C6H14P4O4Te2 (P-1, triclinic), (001)-plane biaxial strain: +2.4%
functional: HSE06+D3(BJ)
calculated VBM–CBM gap: 1.19 eV

chalcopyrite As2BeGe
functional: HSE06
calculated VBM–CBM gap: 1.30 eV

Mg5Pd6Sn (P2/m), (001) surface, 19.9 Å film
functional: r²SCAN
calculated VBM–CBM gap: 0.00 eV

Al4GePt (I4_1/amd, tetragonal), spin-unpolarized
functional: r²SCAN
calculated VBM–CBM gap: 0.00 eV

Al2H9Rb3 (P6_3/mmc, hexagonal)
functional: HSE06
calculated VBM–CBM gap: 4.19 eV

C5Nb2Ti3 (C2/m, monoclinic), (100)-oriented surface, thickness t = 17.8 Å
functional: HISS
calculated VBM–CBM gap: 0.00 eV

AsSr (P-62m, hexagonal)
functional: G0W0 with spin-orbit coupling
calculated VBM–CBM gap: 1.11 eV

C17H16N2O (P1)
functional: HSE06
calculated VBM–CBM gap: 4.86 eV